AgBaOH (space group P4/nmm) by r2SCAN meta-GGA -> calculated band gap E_g 0.00 eV
Ga₄PdCo₂Ir (space group C2/m, no. 12), atomic ordering with C2/m symmetry by HSE06 hybrid DFT -> calculated band gap E_g 0.00 eV
Pd₅S₅O₃ (space group Cm, no. 8) by DFT (PBEsol) -> calculated band gap E_g 0.00 eV
Cs₉AsTe₃ (space group Pm3̄m, no. 221) by HSE06 hybrid DFT -> calculated band gap E_g 1.25 eV
SnSe (space group Cc, no. 9) by r2SCAN+rVV10 -> calculated band gap E_g 0.72 eV; vs measured: SnSe (phase not stated): band gap = 0.9 eV (indirect, bulk)
SbB₃N₂P₂ (space group P3m1, no. 156) by HSE06 hybrid DFT -> calculated band gap E_g 0.00 eV
C16H14CaN2O4 (space group C2/c) by r2SCAN+rVV10 -> calculated band gap E_g 2.96 eV
ZrTaW2Ge2 (space group P4mm), on the lattice of ZrTaV2Ge2 by HSE06 hybrid DFT -> calculated band gap E_g 0.00 eV
Ni₃Ca₂O₈ (space group C2/m, no. 12) by r2SCAN+U+rVV10 -> calculated band gap E_g 1.14 eV
GaAlLa₂O₆ (space group R3̄, no. 148) by DFT-LDA -> calculated band gap E_g 4.25 eV
Co₂Sr₅F₁₆ (space group Ccce, no. 68) by r2SCAN+U -> calculated band gap E_g 2.57 eV
GdB₆ (space group Pm3̄m, no. 221), at the r2SCAN geometry by TASK -> calculated band gap E_g 0.00 eV
Zn₃Cu₂Zr (space group P6₃/mmc, no. 194) by r2SCAN meta-GGA -> calculated band gap E_g 0.00 eV
PbMgPuO6 (space group P-31c) by HSE06 hybrid DFT -> calculated band gap E_g 0.00 eV
AlLiTeSe (space group Cc, no. 9) by HSE06 hybrid DFT -> calculated band gap E_g 3.30 eV
NpCa₂LiN₄ (space group I4/mmm, no. 139) by HSE06 hybrid DFT -> calculated band gap E_g 1.21 eV